Within r2SCAN, Zr3GeO8 [C2/m] (remark: without LO-TO splitting) is found to have a highest zone-center phonon frequency of 788 cm-1.
Within LDA, hexagonal calcium phosphide [P6_3/mmc] is found to have a calculated band gap of 1.45 eV.
Y3Zn2Si4 [C2/m] was studied in r2SCAN, where its unscreened plasma energy of free electrons equals 3.71 eV, its least unscreened plasma energy over polarisations equals 3.23 eV, its lowest plasmon equals 15.36 eV, its sunlight absorbed by an opaque piece equals 46 %, its daylight through a 10 nm film equals 21 % and its width of hyperbolic range equals 0.00 eV.
hexagonal Al3PdRhNiHf3 [P-6] was studied in r2SCAN (remark: metallic, and in good metals electrons carry most of the heat), where its bulk over shear modulus equals 2.16, its longitudinal sound speed equals 5.11 km/s, its transverse sound speed equals 2.74 km/s, its mean sound speed equals 3.06 km/s, its Debye temperature equals 357 K and its minimum lattice thermal conductivity equals 0.91 W/(m K).
MgZn4Bi [F-43m] was studied in r2SCAN, where its mean Bader charge (Mg) equals 1.53 e, its mean Bader charge (Zn) equals -0.30 e and its mean Bader charge (Bi) equals -0.31 e.
cubic SnPd2Er [Fm-3m] was studied in r2SCAN, where its states at the Fermi level equals 0.43 per eV per atom.
Within DD-RSH-CAM, fluorine-site sulfur in rhombohedral lithium hexafluoroantimonate [R-3] (remark: further charges may be stable) is found to have a transition level above valence band (0/-1) of 9.35 eV and a transition level below conduction band (0/-1) of 3.29 eV.
orthorhombic Pd3BiO6 [Cmmm] was studied in r2SCAN, where its states at the Fermi level equals 0.24 per eV per atom.
monoclinic PdLa3Si3 [C2/m] was studied in r2SCAN, where its calculated band gap equals 0.00 eV.
tetragonal Rh2YSr [P4/mmm] was studied in r2SCAN, where its colour CIELAB (L*) equals 73, its colour CIELAB (a*) equals 4, its colour CIELAB (b*) equals 3 and its colour CIELAB (C*) equals 5.
tetragonal MgBeSi2P4 [I-4] was studied in HSE06, where its calculated smallest direct gap equals 1.976 eV and its hole mass (harmonic mean over directions) equals 0.398 m_e.
Within TM, cubic Cu2IrPt [Fm-3m] (same cell size and shape as PtAgCu2) is found to have a calculated band gap of 0.00 eV.
Within r2SCAN, orthorhombic In2Zn2Ti3 [Cmmm] is found to have a plasma frequency of 2.07 eV, a rms Fermi velocity of 2.43 ×10⁵ m/s, a resistivity times mean free path of 30.2 ×10⁻¹⁶ Ω m², a lowest plasma frequency of 1.45 eV, a highest plasma frequency of 2.82 eV and a resistivity times mean free path along best axis of 17.1 ×10⁻¹⁶ Ω m².
monoclinic PaSr2P3 [C2/m] was studied in r2SCAN+rVV10 shifted to the HSE06 gap, where its refractive index at 589 nm (perpendicular to the ab plane) equals 3.65, its refractive index at 589 nm (along a) equals 4.39 and its refractive index at 589 nm (along b) equals 4.50.
Within r2SCAN, tetragonal CaAlCmO4 [I4mm] is found to have a field gradient Vzz (Ca) of -2.59 ×10²¹ V/m², a field gradient's asymmetry (Ca) of 0.00, a quadrupole coupling size (Ca) of 2.56 MHz, a highest NQR line (Ca) of 0.548 MHz, a field gradient Vzz (Al) of 1.88 ×10²¹ V/m² and a field gradient's asymmetry (Al) of 0.00.
rhombohedral CuPtBa2 [R3m] (under biaxial strain of -1.5% in the (0001) plane) was studied in PBEsol, where its volume equals 34.5 Å³/atom.
Within r2SCAN+rVV10, orthorhombic GaYBa2Te5 [Cmc2_1] (evaluated at temperature T = 300 K) is found to have a lattice thermal conductivity within one 100 nm grain (a) of 2.0 W/(m K), a lattice thermal conductivity within one 100 nm grain (b) of 0.43 W/(m K) and a lattice thermal conductivity within one 100 nm grain (c) of 0.70 W/(m K).
Within r2SCAN, cubic GaPt2Ca3 [Fd-3m] is found to have a density of 7.20 g/cm³, an energy above competing phases of 191 meV/atom, a cohesive energy of 4.15 eV/atom and a states at Fermi level of 0.46 per eV per atom.
skutterudite rhodium triantimonide was studied in RPBE, where its isotropic shear modulus equals 49.7 GPa, its isotropic Young's modulus equals 124 GPa, its isotropic Poisson's ratio equals 0.248, its elastic constant C11 equals 161 GPa, its elastic constant C12 equals 42.2 GPa and its elastic constant C13 equals 42.2 GPa.
NaNpO2(OH)2 [P212121] was studied in HSE06, where its calculated least direct gap equals 3.97 eV.
cubic WNaCs2Cl6 [Fm-3m] was studied in r2SCAN+U+rVV10, where its field gradient's asymmetry (W) equals 0.00, its field gradient Vzz (Cl) equals 11.5 ×10²¹ V/m², its field gradient's asymmetry (Cl) equals 0.00, its quadrupole coupling size (Cl) equals 22.6 MHz and its highest NQR line (Cl) equals 11.3 MHz.
amorphous silicon boron oxynitride (B/(Si+B) = 0.2, N/(N+O) = 0.69) was studied in r2SCAN+rVV10 (remark: a learned potential made the glass), where its density equals 2.785 g/cm³, its Young's modulus equals 190.481 GPa, its mean coordination of the cations equals 3.810, its mean bond length equals 1.672 Å and its formation energy equals -1.518 eV/atom.
cubic Ga12PtY4 [Im-3m] was studied in r2SCAN, where its superconducting temperature at other mu star (0.10) equals 0.20 K and its superconducting temperature at other mu star (0.16) equals 0.00 K.
monoclinic FeNi2Se4 [C2/m] was studied in r2SCAN with spin–orbit coupling, where its orbital moments (spins along b, Ni) equals 0.048 μB.
As measured, CrF3 (R-3c) has a = 4.98, c = 13.22 Å (trigonal). Within vdW-DF-cx, rhombohedral chromium(III) fluoride [R-3c] is found to have a lattice constant a of 4.892 Å and a lattice constant c of 13.322 Å.
Within r2SCAN, monoclinic Cu4ScY [C2/m] is found to have a formation energy of -0.20 eV/atom.
Within r2SCAN+rVV10, OsC3O3Cl2 [C2/m] is found to have an energy above hull of 29 meV/atom, a cohesive energy of 5.64 eV/atom, a density of 3.58 g/cm³ and a formation energy with spin-orbit coupling of -0.871 eV/atom.
Within r2SCAN+U+rVV10, orthorhombic titanyl nitrate [I2_12_12_1] is found to have a density of 2.50 g/cm³ and an energy above competing phases of 92 meV/atom.
Within DD-RSH-CAM, Co on Cu's site in SrCu2GeSe4 [Ama2] (remark: further charges may be stable) is found to have a transition level above valence band (+2/+1) of 0.46 eV and a transition level below conduction band (+2/+1) of 1.77 eV.
Within r2SCAN+rVV10, rhombohedral BiAuCa [R3m] is found to have a resistivity times mean free path along worst axis of 57.4 ×10⁻¹⁶ Ω m².
orthorhombic SrF3 [Cmcm] was studied in r2SCAN, where its shear modulus equals 22.5 GPa, its Young's modulus equals 60.4 GPa, its Poisson ratio equals 0.34, its density equals 4.18 g/cm³, its hydrostatic bulk modulus equals 61.0 GPa and its universal anisotropy index equals 0.99.
Within r2SCAN, GeO2 [Ama2] is found to have an elastic constant (C11) of 87.1 GPa, an elastic constant (C12) of 21.9 GPa, an elastic constant (C13) of 8.1 GPa, an elastic constant (C22) of 55.6 GPa, an elastic constant (C23) of 14.3 GPa and an elastic constant (C33) of 52.3 GPa.